crystal & symmetry & theory & result \\
\hline
V$_4$Cr$_5$Al & P4/mmm & DFT (r2SCAN) & volume magnetization μ$_{0M}$ 0.52 T; P(E$_F$) -67 % \\
Y$_2$Al$_3$ & Immm & DFT (r2SCAN) & volume magnetization μ$_{0M}$ 0.096 T; P(E$_F$) -1 % \\
Mg30CoCrO32 & P4/mmm & r²SCAN+U & volume magnetization μ$_{0M}$ 0.098 T \\
CsCrPuO$_6$ & Imma & r²SCAN+U & volume magnetization μ$_{0M}$ 0.25 T; P(E$_F$) 100 % \\